compound	symmetry	theory	result
hexagonal Sc$_5$ZnSb$_3$	P6$_3$/mcm	PBEsol	unit cell volume 371.9 Å³; number of atoms in the cell 18
tetragonal LaPdZnGe$_2$	I-4m2	BEEF-vdW	cell volume V (10 atoms) 200.3 Å³; volume per atom 20.03 Å³
monoclinic K$_2$BaO$_2$	Cc	HSE06	unit cell volume (20 atoms) 453.2 Å³
orthorhombic anhydrous calcium sulfate (CaSO$_4$)	Cmcm	r²SCAN	volume of the conventional unit cell (Z = 4) 331.7 Å³
orthorhombic PbCu$_2$TeS$_2$	Cmc2$_1$	r²SCAN	volume of the conventional unit cell 569.3 Å³; number of formula units Z 4; volume per atom 23.72 Å³
Al6N3P2As	Pmm2	r²SCAN	unit cell volume (Z = 1) 148.9 Å³
BaSmCuSe3	Cmcm	PBE	unit cell volume (24 atoms) 647.5 Å³; volume per atom 26.98 Å³
monoclinic Ni$_3$PtSi$_4$	Pm	r²SCAN	unit-cell volume (8 atoms) 101.8 Å³
orthorhombic SrCu$_2$O$_3$	Pmmn	MACE-MPA-0 (machine-learned potential)	unit cell volume (Z = 2) 163.8 Å³; volume per atom 13.65 Å³
rhombohedral CaAgAl$_4$Ge$_2$	R-3m	PBEsol	unit cell volume (hexagonal axes, 24 atoms) 482.4 Å³
GdAg2	I4/mmm	r2SCAN+D3	unit-cell volume (6 atoms) 127.4 Å³; volume per atom 21.23 Å³
monoclinic PtPdTe$_4$	P2$_1$/c	PBEsol	cell volume V 285.5 Å³; number of formula units Z 2
Hf2SSe2Te	P3m1	r2SCAN+rVV10	unit cell volume 154.9 Å³; number of formula units Z 1; volume per atom 25.81 Å³
tetragonal Ba$_3$LaO$_4$	I4/mmm	r2SCAN+D4	cell volume V (Z = 2) 318.3 Å³
Y2LuNi3In3	Amm2	PBEsol	unit cell volume (18 atoms) 344.9 Å³; volume per atom 19.16 Å³
monoclinic Cs$_2$SnGeTe$_4$	P2$_1$/c	r2SCAN+rVV10	cell volume 1289 Å³; number of formula units Z 4; volume per atom 40.29 Å³
Li3ZnAlS4	P21, monoclinic	r2SCANh	unit-cell volume (Z = 2) 333.0 Å³
monoclinic SeTe	C2/m	optPBE-vdW	unit cell volume (8 atoms) 256.3 Å³
MgBe12C5N2	R-3m	r2SCAN+rVV10	unit cell volume (hexagonal axes, Z = 6) 831.6 Å³
L12 YPt$_3$	-	r2SCAN+D3	cell volume V 67.64 Å³; number of formula units Z 1; volume per atom 16.91 Å³
bcc elemental tantalum	-	OFR2	volume of the conventional unit cell (2 atoms) 35.64 Å³
Heusler LiPd$_2$Ge	-	r2SCAN+rVV10	unit cell volume (Z = 4) 217.4 Å³
ZrSi5CGe5	P3m1	r²SCAN	volume of the unit cell (Z = 1) 239.2 Å³
monoclinic K$_2$HgCl$_4$	C2/m	PBEsol	unit cell volume 399.3 Å³; number of atoms in the cell 14
monoclinic Be$_2$Ge$_2$P$_3$Bi	C2	HSE06	unit cell volume (16 atoms) 312.0 Å³
orthorhombic Zr$_3$TiO$_8$	Pmm2	PBEsol	cell volume 129.7 Å³; number of atoms in the cell 12
tetragonal AuIn$_2$	P4/mmm	LAK	conventional cell volume (3 atoms) 79.14 Å³
orthorhombic YAgNpS$_4$	Imma	r2SCAN+rVV10	unit cell volume (Z = 4) 702.8 Å³
Sr2ZnO2ClBr	I4mm	vdW-DF-C09	unit cell volume (14 atoms) 259.3 Å³
VWSe2Te2	P3m1	rVV10	unit cell volume 142.5 Å³; number of atoms in the cell 6
rhombohedral TlBe$_2$BO$_3$F$_2$	R32	PBE	volume of the conventional unit cell (hexagonal axes, 27 atoms) 355.5 Å³
cubic NbRu$_2$Li	Fm-3m	PBEsol	unit cell volume (Z = 4) 220.0 Å³; volume per atom 13.75 Å³